Calculated properties

DD-RSH-CAM with spin-orbit coupling run on Sb2Si3S6 (space group P-1) finished: calculated VBM–CBM gap = 1.68 eV
r2SCAN run on Ga3La3Si2 (space group #63) finished: calculated VBM–CBM gap = 0.00 eV
r2SCAN+D3(BJ) run on SnHf4S7Se3 (space group #156), [11-20] axis strained uniaxially by +0.8% finished: calculated VBM–CBM gap = 0.82 eV
r2SCANh run on IrKTe2 (space group #164) finished: calculated VBM–CBM gap = 1.63 eV
HSE06 run on NpLi2N2 (space group #164) finished: calculated VBM–CBM gap = 2.19 eV
r2SCANh run on TlBiS2 (thallium bismuth sulfide) (space group #166) finished: calculated VBM–CBM gap = 1.11 eV [expt.: band gap = 0.4 eV]
r2SCAN+rVV10 run on Bi16RuBa40O15 (space group #107) finished: calculated VBM–CBM gap = 0.48 eV
HSE06 run on V3KCs2F12 (space group #2) finished: calculated VBM–CBM gap = 3.33 eV
HSE06 run on La6Te3SeS2 (space group #12) finished: calculated VBM–CBM gap = 0.00 eV
DD-PBE0 run on Al2HfF8 (space group #12), (010) biaxial strain, ε = +2% finished: calculated VBM–CBM gap = 5.85 eV
TASK run on ZnSnSSe (space group #156), (0001) biaxial strain, ε = +2% finished: calculated VBM–CBM gap = 1.68 eV
PBEsol run on AgPt2 (space group #164) finished: calculated VBM–CBM gap = 0.00 eV